{"formula": "Y2FeAuC", "sg": "P4/mmm", "xc": "r2SCAN meta-GGA", "electrons per atom (filled shells, C 2p)": 3.5, "band centre from the Fermi level (filled shells, C 2p) [eV]": -3.01}
{"formula": "beta-K2SO4-type barium orthosilicate", "case": "Cr_{Si}, 1 of 4 replaced", "xc": "r2SCAN meta-GGA", "net spin moment of the cell [μB]": 2, "largest spin moment on one atom [μB]": 1.549}
{"formula": "triclinic Cu2CoTi3(PO4)6", "sg": "P1, #1", "xc": "r2SCAN+U", "volume [Å³ per atom]": 12.1}
{"formula": "Ba3Al2UO8", "sg": "P-3m1", "xc": "r2SCAN+U", "effective density of valence states at 300 K [per cm³]": 2.5e+20, "distance to the next valence band of its spin [eV]": 0.30, "distance to the valence top of the other spin [eV]": 2.00}
{"formula": "orthorhombic CsTaMoSe2S2", "sg": "Pmm2, #25", "xc": "r2SCAN+rVV10", "Young's modulus [GPa]": 68}
{"formula": "CaAlF5", "sg": "P21/c", "case": "at 300 K", "xc": "r2SCAN meta-GGA", "cubic forces at classical thermal displacements percent of harmonic": 16, "four phonon percent of heat carrying phonons scattering": 21, "tunnelling percent of conductivity": 27}
{"formula": "orthorhombic CaTcO3", "sg": "Pnma, #62", "xc": "r2SCAN meta-GGA", "hole mass (along b) [m_e]": 3.1, "hole mass (along a) [m_e]": 4.1, "hole mass (along c) [m_e]": 4.6}
{"formula": "TaSb2(10-1) (C2/m) on a ScRh3(111) (Pm-3m) substrate", "xc": "r2SCAN+rVV10", "work of separation [J/m²]": 2.44, "shortest distance across [Å]": 2.49, "contact potential [eV]": 0.544}
{"formula": "trigonal Zn2Al", "sg": "P-3m1, #164", "xc": "r2SCAN meta-GGA", "nearest neighbours (Zn–Zn) [Å]": 2.69, "nearest neighbours (Zn–Al) [Å]": 2.75}
{"formula": "monoclinic MgGa4O7", "sg": "C2/c, #15", "case": "Mg_{Ga}, 8f (0.12, 0.44, 0.71)", "xc": "r2SCAN with HSE06 band edges", "zero phonon line (electron capture at charge 0) [eV]": 2.81, "relaxation energy (electron capture at charge 0) [eV]": 1.19, "mean phonon energy (electron capture at charge 0) [meV]": 58, "lower bound on the Huang Rhys factor (electron capture at charge 0)": 20.6, "classical barrier to nonradiative capture (electron capture at charge 0) [eV]": 0.55, "emission peak if radiative (electron capture at charge 0) [eV]": 1.61}
{"formula": "monoclinic PbEu(OH)2Br2", "sg": "Cm, #8", "xc": "r2SCAN meta-GGA", "field gradient Vzz (Pb) [×10²¹ V/m²]": -17.3, "field gradient's asymmetry (Pb)": 0.90, "field gradient Vzz (Eu) [×10²¹ V/m²]": 11.8, "field gradient's asymmetry (Eu)": 0.62, "quadrupole coupling size (Eu) [MHz]": 259, "highest NQR line (Eu) [MHz]": 72.9}
{"formula": "cubic RbK2P", "sg": "Fm-3m, #225", "xc": "DD-r2SCANH", "computed smallest direct gap [eV]": 2.104}